tungsten diboride (WB2) (R-3m) was studied in MACE-MPA-0 (machine-learned potential), where its heat of formation equals -0.36 eV per atom. Within r2SCAN, the (310) surface of MnPd4 (I4/m) is found to have an electron work function of 4.76 eV. Within r2SCAN+rVV10 shifted to the HSE06 gap, C10H16CdN6NiO2 (C2/c) is found to have a refractive index n (λ → ∞) of 1.62, an optical dielectric constant of 2.62, an optical constant n at 589 nm of 1.64, a birefringence Δn at long wavelengths of 0.089, a 589 nm birefringence of 0.095 and an Abbe no. of 43. The Al–Mo antisite pair in Mo3Al2C (P4132) (charge: 0) was studied in r2SCAN, where its site-exchange energy for two neighboring atoms equals 0.67 eV. Within HSE06, a (100)-oriented surface of Pd4AuIn (C2/m) (8.4 Å thick layer) (remark: doubtful) is found to have an electron work function of 4.65 eV. Ba2CuAgGe6 (Amm2) was studied in MS2 (remark: doubtful: it includes the strain energy of another functional's geometry), where its mixing energy relative to BaCuGe3 and BaAgGe3 in the I4mm structure equals -2.837 meV atom⁻¹. Nb2Ni3Rh3 (Pmmm) was studied in r2SCAN, where its modulus of rigidity equals 119 GPa, its elastic modulus equals 309 GPa, its Poisson's ratio σ equals 0.29, its mass density equals 10.4 g/cm^3, its B equals 249 GPa and its universal anisotropy factor AU equals 0.36. Within PBEsol + spin-orbit coupling, YHf2N3 (P-3m1) is found to have a plasma frequency of 6.8 eV, a square root of the mean-square Fermi velocity of 0.93 ×10⁶ m/s, a density of states at the Fermi level for both spins of 0.25 per eV per atom, an electron-phonon coupling strength of 0.53, an electron–phonon transport coupling constant λtr of 0.63 and a median phonon energy weighted by α_tr²F(ω)/ω of 25 meV.